Calculated properties

Compound, Space group, Theory, Cell volume V (Z = 1) [Å³]
hexagonal MoNi₂, No. 191, DFT-r2SCAN, 36.03